Calculated properties

Calculations on orthorhombic Ac2S3 (Pnma) with HSE06 yield a total spin moment per formula unit of 0.00 μB.
With r²SCAN, we obtain for rhombohedral Mo6Se8Ti (R-3) a magnetic moment of 0.00 μB per formula unit.
With PBEsol, we obtain for monoclinic Ag2FeInO4 (C2/m) a total spin moment of 0.00 μB per formula unit.
Calculations on cubic double perovskite AuBiBr6Cs2 with r2SCAN+rVV10 yield a total magnetic moment of 0.00 μB per formula unit.
Calculations on corundum-type O3Ti2 (R-3c) with r²SCAN yield a magnetic moment of 0.00 μB per formula unit.
With r²SCAN, we obtain for rhombohedral GeO3Sn (R-3c) a magnetic moment per formula unit of 0.00 μB.
With PBEsol, we obtain for TiCo7 (Fm-3m) a magnetic moment of 8.36 μB/formula unit.
With CAM-B3LYP, we obtain for Mg2MoInO6 (R3) (remark: another spin order may be lower) a net magnetic moment of 1.0 μB/formula unit.
Calculations on tetragonal FeMg4STe4 (I-4) with rVV10+SOC (remark: another spin order may be lower) yield a total magnetic moment of 3.99 μB per formula unit.
Calculations on cubic As3Ti4 (I-43d) with r²SCAN yield a magnetic moment of 0.00 μB per formula unit.
With PBEsol, we obtain for trigonal IrO6PdSr (P312) (remark: another spin order may be lower) a net magnetic moment of 2.87 μB per formula unit.
With HSE06, we obtain for rhombohedral AcNaS2 (R-3m) a total spin moment of 0.00 μB/formula unit.